{"compound": "NaLaIn2Cl6", "space_group": "R3", "method": "AM05", "cell volume V (hexagonal axes, 30 atoms) [Å³]": 979.8, "volume per atom [Å³]": 32.66}
{"compound": "LiBaPdH3 (lithium barium palladium hydride)", "space_group": "P63/mmc, no. 194", "method": "WC", "cell volume V [Å³]": 170.9, "number of atoms in the cell": 12}
{"compound": "AuGeAs2", "space_group": "C2/m, no. 12", "method": "TM", "cell volume V (Z = 2) [Å³]": 155.3}
{"compound": "ZnIn2SnN4 (zinc indium tin nitride)", "space_group": "I-4, no. 82", "method": "r²SCAN", "cell volume V (16 atoms) [Å³]": 233.0}